Co<sub>4</sub>NiPd<sub>3</sub> (P-6m2, hexagonal) by PBEsol+DMFT -> Sommerfeld coefficient 235.60 mJ/(mol K²)
Hf<sub>4</sub>CrN<sub>4</sub> (I4/m, tetragonal), on the lattice of Hf4TiN4 by PBEsol+DMFT -> Sommerfeld coefficient 18.198 mJ/(mol K²)